Mg2Cu (space group P-3m1) by LDA => unit cell volume 103.6 Å³, number of formula units Z 2
MnIn (space group No. 123) by HSE06 (remark: doubtful) => unit cell volume 40.57 Å³, number of atoms in the cell 2
chalcopyrite-type zinc germanium phosphide by PBEsol => unit cell volume 315.3 Å³, number of atoms in the cell 16
K2TlSbS3 (space group No. 8) by r²SCAN+rVV10 => unit cell volume 401.9 Å³, number of atoms in the cell 14
ZnSnO2 (space group No. 107) by LDA => unit cell volume 121.6 Å³, number of formula units Z 2
CaAl2As2 (space group No. 166) by r²SCAN+rVV10 => cell volume (hexagonal axes) 345.9 Å³, number of atoms in the cell 15, volume per atom 23.06 Å³
Cd3(BO3)2 (space group P-1) by r2SCAN => unit cell volume 269.1 Å³, number of formula units Z 2
NaRhTe2 (space group No. 166) by PBEsol => unit-cell volume (hexagonal axes) 299.0 Å³, number of formula units Z 3
Rb(H2SeO3)(HSeO3) (space group No. 19) by rev-vdW-DF2 => unit cell volume (Z = 4) 655.7 Å³
BaSrAg2Ga6 (space group No. 38) by SOGGA => unit cell volume 424.4 Å³, number of formula units Z 2
HfSSe (space group No. 10) by SevenNet-0+D3(BJ) (machine-learned potential) => cell volume V 136.9 Å³, number of formula units Z 2
AsSeI (space group No. 14) by LAK => volume of the conventional unit cell 428.5 Å³, number of atoms in the cell 12, volume per atom 35.71 Å³
TaIO5 (space group No. 6) by r2SCAN => unit cell volume 105.5 Å³, number of formula units Z 1
HfSnS2Se2 (space group Pm) by PET-OMat-S+D3(BJ) (machine-learned potential) => unit-cell volume (Z = 1) 143.0 Å³, volume per atom 23.83 Å³
ordered Hf0.75Zr0.25O2 (space group No. 121) by PBEsol => cell volume (24 atoms) 262.8 Å³, volume per atom 10.95 Å³
TlHg2Cl5 (space group No. 11) by r²SCAN+rVV10 => unit cell volume 435.4 Å³, number of formula units Z 2
B2NP (space group No. 115) by WC => unit cell volume 34.51 Å³, number of atoms in the cell 4
face-centered cubic copper by revTPSS => cell volume V (4 atoms) 45.25 Å³, volume per atom 11.31 Å³
HfTi2O (space group Cmmm) by r2SCAN => unit cell volume (Z = 2) 116.0 Å³
Co2Rh4Be3Al2 (space group No. 166) by r2SCAN => cell volume (hexagonal axes, Z = 3) 382.5 Å³, volume per atom 11.59 Å³
In2Ga4As5P (space group Cm) by r2SCAN => unit cell volume 578.8 Å³, number of atoms in the cell 24
Mg3Te2Se (space group No. 9) by r2SCAN => conventional cell volume 745.9 Å³, number of atoms in the cell 24, volume per atom 31.08 Å³
Rb2LiBi (space group No. 63) by HSE06 => volume of the unit cell (Z = 4) 666.3 Å³
Ca3NF3 (space group No. 11) by PBEsol+D3 => cell volume V 206.1 Å³, number of formula units Z 2
ordered In0.4Al0.2Ga0.4As (space group No. 1) by PBEsol => unit-cell volume (10 atoms) 247.8 Å³
KLi2Ba2F7 (space group No. 139) by r²SCAN+rVV10 => unit cell volume (Z = 2) 344.6 Å³, volume per atom 14.36 Å³
LiNbS2 (space group No. 194) by HSE06+D3 => unit cell volume (8 atoms) 117.0 Å³
ordered In0.5Ga0.5N (space group No. 115) by PET-OMAD-S (machine-learned potential) => volume of the unit cell 53.38 Å³, number of atoms in the cell 4, volume per atom 13.34 Å³
Cu2CoO4 (space group No. 227) by r²SCAN+U => unit cell volume 562.8 Å³, number of formula units Z 8, volume per atom 10.05 Å³
K2NaN9 (space group No. 12) by PET-OMat-S (machine-learned potential) => conventional cell volume (Z = 2) 457.7 Å³
La3Pd7Ge4 (space group C2/m) by r2SCAN => cell volume V (Z = 2) 537.9 Å³
La3SnO6 (space group No. 148) by r2SCAN => cell volume (hexagonal axes) 1051 Å³, number of formula units Z 6